Ca5InSn4 in P4/mmm by DFT-r2SCAN => average Bader charge of Ca 1.30 e, average Bader charge of In -1.26 e, average Bader charge of Sn -1.32 e